Calculated properties

With r2SCAN, for the best-conducting or the mean polarisation, we obtain for Li$_2$BaY$_4$Te$_6$ (P3m1) (remark: above a zero of ε1 at 0.52 eV that is too damped to count) a lowest plasmon resonance energy (max-conductivity or avg. polarization) of 13.87 eV.
With PBEsol, for the best-conducting or the mean polarisation, we obtain for Mg$_3$Pd$_4$Bi (R-3m) (wavelength: 633, thickness: 10) (remark: above a zero of ε1 at 11.26 eV that is too damped to count) a lowest plasmon resonance energy (max-conductivity or avg. polarization) of 14.07 eV.
With r2SCAN, for the best-conducting or the mean polarisation, we obtain for Cu$_5$Zn$_3$FeS$_9$ (P31m) (wavelength: 555, thickness: 200) (remark: above a zero of ε1 at 2.02 eV that is too damped to count) a lowest plasmon resonance energy (max-conductivity or avg. polarization) of 18.56 eV.
With r2SCAN, for the best-conducting or the mean polarisation, we obtain for Sr$_2$NiSi (R3m) (remark: above a zero of ε1 at 3.56 eV that is too damped to count) a lowest plasmon resonance energy (max-conductivity or avg. polarization) of 10.78 eV.